Computed values

According to DFT-r2SCAN, Sr$_4$Zn$_3$In [Pmm2] has a shear modulus of 10.9 GPa, an elastic modulus (E) of 28.8 GPa, a Poisson's ratio ν of 0.32, a ρ$_{calc}$ of 4.22 g/cm^3, an inverse volume compressibility of 26.1 GPa and a universal anisotropy of 1.8. At the DFT-r2SCAN level, FeNi$_6$Cu [P-6m2] shows a shear modulus of 85.6 GPa, an elastic modulus (E) of 226 GPa, a Poisson's ratio ν of 0.32, a ρ$_{calc}$ of 9.06 g/cm^3, an inverse volume compressibility of 206 GPa and a universal anisotropy of 0.30. At the DFT-r2SCAN level, W2CrAl [Immm] shows a shear modulus of 131 GPa, an elastic modulus (E) of 328 GPa, a Poisson's ratio ν of 0.25, a ρ$_{calc}$ of 12.6 g/cm^3, an inverse volume compressibility of 217 GPa and a universal anisotropy of 0.43. According to DFT-r2SCAN, NbVAu [P-1] has a shear modulus of 48.5 GPa, an elastic modulus (E) of 132 GPa, a Poisson's ratio ν of 0.36, a ρ$_{calc}$ of 11.5 g/cm^3, an inverse volume compressibility of 152 GPa and a universal anisotropy of 1.4. According to DFT-r2SCAN, YbZnPb [P6$_3$mc] has a shear modulus of 33.7 GPa, an elastic modulus (E) of 83.0 GPa, a Poisson's ratio ν of 0.23, a ρ$_{calc}$ of 10.3 g/cm^3, an inverse volume compressibility of 50.6 GPa and a universal anisotropy of 0.39. According to DFT-r2SCAN, Ti$_2$Co$_2$GeTe [P-4m2] has a shear modulus of 91 GPa and an elastic modulus (E) of 229 GPa. According to DFT-r2SCAN, Sc2Rh6P [Fm-3m] has a shear modulus of 64.5 GPa, an elastic modulus (E) of 175 GPa, a Poisson's ratio ν of 0.36, a ρ$_{calc}$ of 8.96 g/cm^3, an inverse volume compressibility of 202 GPa and a universal anisotropy of 0.16. At the DFT-r2SCAN level, Hf$_2$Pd$_2$In [P4/mbm] shows a shear modulus of 59 GPa and an elastic modulus (E) of 156 GPa. At the DFT-r2SCAN level, La$_4$Ga$_2$N [C2/m] shows a shear modulus of 24.7 GPa, an elastic modulus (E) of 64.0 GPa, a Poisson's ratio ν of 0.30, a ρ$_{calc}$ of 6.32 g/cm^3, an inverse volume compressibility of 51.7 GPa and a universal anisotropy of 0.81. According to DFT-r2SCAN, Sc$_9$GaN$_9$ [P4/mmm] has a shear modulus of 141 GPa and an elastic modulus (E) of 336 GPa. According to DFT-r2SCAN, La$_2$Pd$_6$H [Fm-3m] has a shear modulus of 46 GPa and an elastic modulus (E) of 122 GPa. According to r2SCAN+U+rVV10, (O2)Mn2F9 [C2/c] has a shear modulus of 16.1 GPa, an elastic modulus (E) of 41.4 GPa, a Poisson's ratio ν of 0.28, a ρ$_{calc}$ of 3.31 g/cm^3, an inverse volume compressibility of 30.4 GPa and a universal anisotropy of 1.2. According to DFT-r2SCAN, Ba$_4$Ag$_3$Mn$_2$O$_4$S$_4$ [Ibam] has a shear modulus of 41 GPa and an elastic modulus (E) of 104 GPa. At the DFT-r2SCAN level, VMoRh$_2$ [Cmmm] shows a shear modulus of 126 GPa, an elastic modulus (E) of 327 GPa, a Poisson's ratio ν of 0.30, a ρ$_{calc}$ of 10.5 g/cm^3, an inverse volume compressibility of 271 GPa and a universal anisotropy of 1.2. According to DFT-r2SCAN, Hf$_5$Mn$_4$Co [P4/mmm] has a shear modulus of 59.4 GPa, an elastic modulus (E) of 154 GPa, a Poisson's ratio ν of 0.29, a ρ$_{calc}$ of 11.7 g/cm^3, an inverse volume compressibility of 123 GPa and a universal anisotropy of 0.31. At the DFT-r2SCAN level, UHf$_3$C$_4$ [R-3m] shows a shear modulus of 152 GPa and an elastic modulus (E) of 373 GPa. According to DFT-r2SCAN, CoNi$_2$Ga$_2$Ge [Cmcm] has a shear modulus of 90 GPa and an elastic modulus (E) of 228 GPa. According to DFT-r2SCAN, MgFePt$_6$ [P4/mmm] has a shear modulus of 89 GPa and an elastic modulus (E) of 236 GPa. At the r2SCAN+rVV10 level, SrTh5Sb3 [I4/mmm] shows a shear modulus of 33 GPa and an elastic modulus (E) of 86 GPa. According to DFT-r2SCAN, SrPd$_4$Ge$_{12}$ [Im-3] has a shear modulus of 9.3 GPa, an elastic modulus (E) of 27.0 GPa, a Poisson's ratio ν of 0.45, a ρ$_{calc}$ of 7.03 g/cm^3, an inverse volume compressibility of 97.5 GPa and a universal anisotropy of 3.4. According to DFT-r2SCAN, Zr$_2$IrAl$_3$ [R-3m] has a shear modulus of 99 GPa and an elastic modulus (E) of 245 GPa. According to DFT-r2SCAN, LaNiCuIn$_5$ [Imm2] has a shear modulus of 34.6 GPa, an elastic modulus (E) of 90.0 GPa, a Poisson's ratio ν of 0.30, a ρ$_{calc}$ of 7.94 g/cm^3, an inverse volume compressibility of 74.5 GPa and a universal anisotropy of 0.19. According to DFT-r2SCAN, Cu3Au-type Ni$_3$In has a shear modulus of 77 GPa and an elastic modulus (E) of 201 GPa. According to r2SCAN+rVV10, AuAsSe [Pca2$_1$] has a shear modulus of 20.1 GPa, an elastic modulus (E) of 52.3 GPa, a Poisson's ratio ν of 0.30, a ρ$_{calc}$ of 8.33 g/cm^3, an inverse volume compressibility of 33.8 GPa and a universal anisotropy of 6.7. According to DFT-r2SCAN, GeAsTe [Pnna] has a shear modulus of 9 GPa and an elastic modulus (E) of 22 GPa. At the DFT-r2SCAN level, Tl2Ta2(HP5O16)(PO4)2 [P21/m] shows a shear modulus of 19.8 GPa, an elastic modulus (E) of 49.5 GPa, a Poisson's ratio ν of 0.25, a ρ$_{calc}$ of 4.42 g/cm^3, an inverse volume compressibility of 32.3 GPa and a universal anisotropy of 1.1. At the DFT-r2SCAN level, Ti$_5$AuSb$_3$ [P6$_3$/mcm] shows a shear modulus of 68.5 GPa, an elastic modulus (E) of 174 GPa, a Poisson's ratio ν of 0.27, a ρ$_{calc}$ of 8.07 g/cm^3, an inverse volume compressibility of 128 GPa and a universal anisotropy of 0.16. At the DFT-r2SCAN level, K2Pt(CN)4I2 [P21/c] shows a shear modulus of 8.1 GPa, an elastic modulus (E) of 20.1 GPa, a Poisson's ratio ν of 0.24, a ρ$_{calc}$ of 3.65 g/cm^3, an inverse volume compressibility of 11.6 GPa and a universal anisotropy of 0.89. According to DFT-r2SCAN, Cs$_2$LiCu$_2$Fe$_2$TaSe$_8$ [P2] has a shear modulus of 12 GPa and an elastic modulus (E) of 30 GPa. According to r2SCAN+rVV10, C3H2K2O5 [P21/c] has a shear modulus of 12.6 GPa, an elastic modulus (E) of 33.2 GPa, a Poisson's ratio ν of 0.32, a ρ$_{calc}$ of 2.15 g/cm^3, an inverse volume compressibility of 29.6 GPa and a universal anisotropy of 0.36. According to DFT-r2SCAN, Ca$_2$GaIrO$_6$ [C2/m] has a shear modulus of 65.4 GPa, an elastic modulus (E) of 175 GPa, a Poisson's ratio ν of 0.34, a ρ$_{calc}$ of 6.46 g/cm^3, an inverse volume compressibility of 182 GPa and a universal anisotropy of 0.48. According to DFT-r2SCAN, CaMg$_8$Al$_4$ [I4/mmm] has a shear modulus of 28.8 GPa, an elastic modulus (E) of 72.0 GPa, a Poisson's ratio ν of 0.25, a ρ$_{calc}$ of 2.03 g/cm^3, an inverse volume compressibility of 48.5 GPa and a universal anisotropy of 0.09.